Crystal	Symmetry	Method	Result
rhombohedral Cd5Se4Te	R3m	r2SCAN meta-GGA	atomic volume 30.1 Å3/atom
tetragonal LiSr2Pd4As3	P-4m2	r2SCAN meta-GGA	magnitude of the Sr quadrupole coupling constant 10.6 MHz; highest-frequency Sr NQR line 1.76 MHz